Computed values

Compound  Symmetry  Functional  Result
orthorhombic YThOsGa  Amm2, #38  DFT-r2SCAN  product of resistivity and electron mean free path along the least favourable axis 27.0 ×10⁻¹⁶ Ω m²
tetragonal Ti4Nb3Al9  P4/mmm, #123  DFT-r2SCAN  product of resistivity and electron mean free path along the least favourable axis 19.8 ×10⁻¹⁶ Ω m²
tetragonal MgTi2CoIr2Al2  P-4m2, #115  DFT-r2SCAN  product of resistivity and electron mean free path along the least favourable axis 30.5 ×10⁻¹⁶ Ω m²
orthorhombic Ba3Ag2Sn3  Cmcm, #63  DFT-r2SCAN  product of resistivity and electron mean free path along the least favourable axis 66.0 ×10⁻¹⁶ Ω m²
monoclinic Li2V6O13  C2/m, #12  r2SCAN+U  product of resistivity and electron mean free path along the least favourable axis 878 ×10⁻¹⁶ Ω m²; degree of transport spin polarisation 100 %
orthorhombic YMgB14  Imma, #74  DFT-r2SCAN  product of resistivity and electron mean free path along the least favourable axis 61.8 ×10⁻¹⁶ Ω m²
orthorhombic ScTiP  Pnma, #62  DFT-r2SCAN  product of resistivity and electron mean free path along the least favourable axis 67.6 ×10⁻¹⁶ Ω m²
monoclinic NiCo5Te12  C2/m, #12  r2SCAN+rVV10  product of resistivity and electron mean free path along the least favourable axis 89.3 ×10⁻¹⁶ Ω m²
trigonal BaAu2Zn2In  P-3m1, #164  DFT-r2SCAN  product of resistivity and electron mean free path along the least favourable axis 111 ×10⁻¹⁶ Ω m²
Au4InBi  Cmcm  DFT-r2SCAN  product of resistivity and electron mean free path along the least favourable axis 27.4 ×10⁻¹⁶ Ω m²
monoclinic Cu2Si  C2/m, #12  DFT-r2SCAN  product of resistivity and electron mean free path along the least favourable axis 14.0 ×10⁻¹⁶ Ω m²
tetragonal Ca2MgPd4As3  P-4m2, #115  DFT-r2SCAN  product of resistivity and electron mean free path along the least favourable axis 18.9 ×10⁻¹⁶ Ω m²
Pd4GeSe8  R-3m  DFT-r2SCAN  product of resistivity and electron mean free path along the least favourable axis 24.9 ×10⁻¹⁶ Ω m²
rhombohedral NiIr  R-3m, #166  DFT-r2SCAN  product of resistivity and electron mean free path along the least favourable axis 8.02 ×10⁻¹⁶ Ω m²
tetragonal Fe2Rh9Cu  P4/mmm, #123  DFT-r2SCAN  product of resistivity and electron mean free path along the least favourable axis 13.2 ×10⁻¹⁶ Ω m²
Ta2NbZn  P4/mmm  DFT-r2SCAN  product of resistivity and electron mean free path along the least favourable axis 10.6 ×10⁻¹⁶ Ω m²